Computed values

antifluorite sodium selenide, absolute temperature 300 K by r²SCAN+rVV10 -> third-order force as a percentage of the second-order force for classical thermal displacements 27, 4ph percentage of the scattering rate of heat-carrying modes 14, 100 × κ_C/(κ_P + κ_C) 3
Zn2SnTe4 in No. 111, absolute temperature 300 K by r²SCAN+rVV10 -> third-order force as a percentage of the second-order force for classical thermal displacements 20, 4ph percentage of the scattering rate of heat-carrying modes 10, 100 × κ_C/(κ_P + κ_C) 1
alpha-CrPO4-type SrCo2Fe(PO4)3, absolute temperature 600 K by r²SCAN+U -> third-order force as a percentage of the second-order force for classical thermal displacements 19, 4ph percentage of the scattering rate of heat-carrying modes 12, 100 × κ_C/(κ_P + κ_C) 26
ZrGeTe4 in No. 36, absolute temperature 300 K by r²SCAN+rVV10 -> third-order force as a percentage of the second-order force for classical thermal displacements 19, 4ph percentage of the scattering rate of heat-carrying modes 5, 100 × κ_C/(κ_P + κ_C) 1
scheelite-type samarium arsenate, absolute temperature 300 K by r2SCAN meta-GGA -> third-order force as a percentage of the second-order force for classical thermal displacements 14, 4ph percentage of the scattering rate of heat-carrying modes 3, 100 × κ_C/(κ_P + κ_C) 2
paramontroseite vanadium dioxide, absolute temperature 600 K by r²SCAN+U -> third-order force as a percentage of the second-order force for classical thermal displacements 20, 4ph percentage of the scattering rate of heat-carrying modes 10, 100 × κ_C/(κ_P + κ_C) 12
Cr3Si-type Nb3Si, absolute temperature 600 K by r2SCAN meta-GGA -> third-order force as a percentage of the second-order force for classical thermal displacements 22, 4ph percentage of the scattering rate of heat-carrying modes 12, 100 × κ_C/(κ_P + κ_C) 4
AcCl3 in P63/m, at 300 K by r²SCAN+rVV10 -> third-order force as a percentage of the second-order force for classical thermal displacements 18, 4ph percentage of the scattering rate of heat-carrying modes 5, 100 × κ_C/(κ_P + κ_C) 5
YScO3 in Ibca, at 600 K by r2SCAN meta-GGA -> third-order force as a percentage of the second-order force for classical thermal displacements 20, 4ph percentage of the scattering rate of heat-carrying modes 5, 100 × κ_C/(κ_P + κ_C) 25
AuRhF6 in No. 148, absolute temperature 300 K by r2SCAN meta-GGA -> third-order force as a percentage of the second-order force for classical thermal displacements 19, 4ph percentage of the scattering rate of heat-carrying modes 10, 100 × κ_C/(κ_P + κ_C) 6
ordered Sc0.125Ga0.875N in No. 8, absolute temperature 300 K by r2SCAN meta-GGA -> third-order force as a percentage of the second-order force for classical thermal displacements 14, 4ph percentage of the scattering rate of heat-carrying modes 3
L12 FePt3 in Pm-3m, at 600 K by r2SCAN meta-GGA -> third-order force as a percentage of the second-order force for classical thermal displacements 23, 4ph percentage of the scattering rate of heat-carrying modes 12, 100 × κ_C/(κ_P + κ_C) 7
Y2P4O13 in No. 20, absolute temperature 300 K by r2SCAN meta-GGA -> third-order force as a percentage of the second-order force for classical thermal displacements 13
niobium pentoxide (Nb2O5) in No. 11, absolute temperature 300 K by r²SCAN+rVV10 -> third-order force as a percentage of the second-order force for classical thermal displacements 14, 4ph percentage of the scattering rate of heat-carrying modes 7, 100 × κ_C/(κ_P + κ_C) 6
NiS2O6F2 in No. 147, absolute temperature 300 K by r²SCAN+U+rVV10 -> third-order force as a percentage of the second-order force for classical thermal displacements 12
Y3(BO3)S3 in No. 2, absolute temperature 600 K by r2SCAN meta-GGA -> third-order force as a percentage of the second-order force for classical thermal displacements 19, 4ph percentage of the scattering rate of heat-carrying modes 12, 100 × κ_C/(κ_P + κ_C) 26
IrBiP in No. 14, absolute temperature 600 K by r2SCAN meta-GGA -> third-order force as a percentage of the second-order force for classical thermal displacements 19, 4ph percentage of the scattering rate of heat-carrying modes 7, 100 × κ_C/(κ_P + κ_C) 1
BaTm2O4 in No. 62, absolute temperature 600 K by r2SCAN meta-GGA -> third-order force as a percentage of the second-order force for classical thermal displacements 21, 4ph percentage of the scattering rate of heat-carrying modes 8, 100 × κ_C/(κ_P + κ_C) 15
RuIrF6 in No. 149, absolute temperature 600 K by r2SCAN meta-GGA -> third-order force as a percentage of the second-order force for classical thermal displacements 24, 4ph percentage of the scattering rate of heat-carrying modes 21, 100 × κ_C/(κ_P + κ_C) 9
strontium diselenite (SrSe2O5) in No. 2, absolute temperature 600 K by r2SCAN meta-GGA -> third-order force as a percentage of the second-order force for classical thermal displacements 23, 4ph percentage of the scattering rate of heat-carrying modes 21, 100 × κ_C/(κ_P + κ_C) 46
CrAsTe in No. 198, absolute temperature 600 K by r2SCAN meta-GGA -> third-order force as a percentage of the second-order force for classical thermal displacements 23, 4ph percentage of the scattering rate of heat-carrying modes 7, 100 × κ_C/(κ_P + κ_C) 2
RbK3Au2As2 in No. 6, absolute temperature 300 K by r²SCAN+rVV10 -> third-order force as a percentage of the second-order force for classical thermal displacements 28, 4ph percentage of the scattering rate of heat-carrying modes 13, 100 × κ_C/(κ_P + κ_C) 12
LaMnO4 in No. 141, absolute temperature 300 K by r²SCAN+U -> third-order force as a percentage of the second-order force for classical thermal displacements 15, 4ph percentage of the scattering rate of heat-carrying modes 9, 100 × κ_C/(κ_P + κ_C) 4
Sc3AsTe3 in P63/m, at 300 K by r²SCAN+rVV10 -> third-order force as a percentage of the second-order force for classical thermal displacements 19, 4ph percentage of the scattering rate of heat-carrying modes 3, 100 × κ_C/(κ_P + κ_C) 4
Li4Ca3Si2N6 in No. 12, absolute temperature 600 K by r2SCAN meta-GGA -> third-order force as a percentage of the second-order force for classical thermal displacements 22, 4ph percentage of the scattering rate of heat-carrying modes 16, 100 × κ_C/(κ_P + κ_C) 31
CaZnGeO4 in No. 63, absolute temperature 300 K by r2SCAN meta-GGA -> third-order force as a percentage of the second-order force for classical thermal displacements 17, 4ph percentage of the scattering rate of heat-carrying modes 6, 100 × κ_C/(κ_P + κ_C) 4